Simulation summary

* Hf5C4N [C2/m, no. 12], neutral N_C defect (site 2 of 2), 30-atom cell: HSE06 density of states N(E) averaged over approximately E_F ± 0.4 eV 0.142 states/eV per atom
* ZnCo4O8 [C2/m, no. 12]: r2SCAN+U B 107 GPa
* C15H18FeLiN [P-1, no. 2]: r2SCAN+rVV10 convex hull distance ΔE_hull 184 meV/atom, cohesive energy (E_coh) 4.73 eV/atom, ρ_calc 1.54 g/cm³
* In2MoO5 [P1, no. 1]: r2SCAN+U calculated energy band gap 1.0 eV
* Ti2Ir [I4/mcm]: r2SCAN+SOC density of states N(E) averaged over approximately E_F ± 0.2 eV 1.081 states/eV per atom
* Sr3AuIn [C2/m, no. 12]: r2SCAN ΔE_f -0.5 eV/atom
* Zr2Ga/4H-SiC(000-1) Schottky junction: r2SCAN γ_int 1.03 J/m^2
* BaCd2P2 [P-3m1]: r2SCAN+rVV10 phonon cut-off frequency ν_max 289 1/cm, highest long-wavelength LO phonon frequency ω_LO 284 1/cm, average phonon wavenumber 151 1/cm, Θ_D from the first moment of the phonon DOS 290 K, maximum phonon gap 47 1/cm, zero-point energy (ZPE) 28.1 meV/atom
* LaNd2SnO [P4/mmm, no. 123]: SevenNet-0 (machine-learned potential) lowest Γ-point phonon frequency excluding acoustic modes (imaginary reported as negative) 38.61 1/cm
* wolframite-type gallium tantalate [P2/c, no. 13], +0.5% uniaxial strain along [100]: r2SCAN maximum distance from Ga to its first-shell neighbors 2.044 Å, strain averaged over the two transverse directions -0.179 %
* technetium tetrachloride [Pbca, no. 61], at 300 K: r2SCAN+rVV10 median phonon group velocity (heat-carrying modes, minimum-κ direction) 1.1 km s⁻¹, median lifetime of heat-carrying phonons along the direction of lowest thermal conductivity 12 ps
* BiAu3O6 [C2/m, no. 12], at 300 K: r2SCAN median phonon group velocity (heat-carrying modes, minimum-κ direction) 1.1 km s⁻¹, median lifetime of heat-carrying phonons along the direction of lowest thermal conductivity 5.7 ps
* Cd6ZnSe7 [R3m, no. 160]: HSE06 ρ_calc 5.448 g/cm³, average nearest-neighbor distance ⟨d_NN⟩ 2.617 Å, unit-cell edge length a 4.296 Å, length of lattice vector c 73.94 Å, ⟨d⟩ from the Se site to its 4 NNs 2.635 Å
* LiFe4N4(100) [I4/m, no. 87]: r2SCAN work function Φ 4.4 eV
* Sr5InGa5 [P-6m2, no. 187]: r2SCAN bulk modulus B 36 GPa
* spinel copper(II) gallate: SOGGA density of states N(E) averaged over approximately E_F ± 0.4 eV 0.487 states/eV per atom, spin polarization near E_F -69.18 %, largest single-site spin moment (m_max) 0.621 Bohr magnetons
* Na3RhH6 [Pnma, no. 62]: r2SCAN shifted to the HSE06 gap photon energy hν at the 1 per micron onset of direct absorption 4.82 eV, calculated offset of the absorption onset above the band gap 0.50 eV, photon energy hν at the 10 per micron onset of direct absorption 5.29 eV, direct contribution to the absorption coefficient at 589 nm 0.00 per μm, theoretical maximum power conversion efficiency of a 0.5 μm thick solar cell from direct absorption 0.0 %
* AlSiP [P3m1, no. 156], C_P defect, site 1c at 2/3 1/3 0.42, in the growth that favours it most: r2SCAN with HSE06 band edges defect formation energy E^f for a mid-gap Fermi level 1.08 eV
* CeScSi-type TbTiGe: r2SCAN bulk modulus B 91 GPa
* AgCuSe2 [C2/m]: r2SCAN minimum Cu–Se interatomic distance 2.36 Å, minimum Ag–Se interatomic distance 2.56 Å
* KTaS5 [P2_1/c, no. 14], F_S defect, site 4e at 0.45 0.08 0.05: r2SCAN with HSE06 band edges donor level (1+/0) above E_v 1.26 eV, donor level (1+/0) below E_c 1.16 eV, acceptor level (0/1−) above E_v 1.38 eV, acceptor level (0/1−) below E_c 1.04 eV
* chalcopyrite silver aluminium sulfide, Cl_S defect: r2SCAN with HSE06 band edges number of unpaired electrons per defect of charge +1 0.00, number of unpaired electrons per defect of charge 0 1, number of unpaired electrons per defect of charge -1 0.00
* Ga2GeSb2Te7 [P-3m1, no. 164]: r2SCAN+rVV10 lowest Γ-point phonon frequency excluding acoustic modes (imaginary reported as negative) -64.74 1/cm
* ScSbN [P2_1/m, no. 11]: r2SCAN+rVV10 ΔE_f -1.5 eV/atom
* Sr2Ir2AlSi [P4mm, no. 99], -1.5% biaxial strain in the (001) plane: HSE12 lowest Γ-point phonon frequency excluding acoustic modes (imaginary reported as negative) 102.2 1/cm
* Rh3Al [Pm-3m, no. 221]: r2SCAN volume per atom 14 Å³/atom
* La3Pt2Ga4 [C2/m, no. 12]: r2SCAN energy width ΔE of the hyperbolic window 0.00 eV, ⟨ε_2^inter⟩ (800–2500 nm) 36
* Ca2LaRuO6 [P-1, no. 2], at 600 K: r2SCAN lattice thermal conductivity 1.6 W m-1 K-1, lattice thermal conductivity without isotope scattering 1.6 W m-1 K-1, lattice thermal conductivity at a grain size of 100 nm 1.5 W m-1 K-1, thermal diffusivity α (lattice only) 0.55 mm²/s, heat capacity at constant volume (C_v) 2.94 MJ/(m³ K), heat-capacity-weighted relative anharmonic linewidth (% of phonon frequency) 7.1
* Ba4Mn3PuO12 [C2/m, no. 12]: r2SCAN+U shifted to the HSE06 gap refractive index (589 nm, nearly ⊥ bc plane) 2.25, real part of the refractive index for E ∥ b at 589 nm 2.46, n (λ = 589 nm, E at 6° to c) 2.52
* L12 ZrRh3 [Pm-3m, no. 221]: PBE0 ΔE_f -0.9 eV/atom
* Ti4VGa3 [I4/mmm, no. 139]: HSE06 volume per atom 15 Å³/atom
* In5Al2As4P3 [R3m, no. 160], +6.75% shear strain between [1-100] and [0001]: r2SCAN (remark: without LO-TO splitting) highest-frequency Γ mode without LO–TO splitting 434 1/cm